Calculated properties

Ru / HSE / cell volume 26.38 Å³ / number of atoms in the cell 2 / volume per atom 13.19 Å³
KNb4O5F (P4/mmm) / GGA-PBEsol / unit cell volume 142.8 Å³ / number of atoms in the cell 11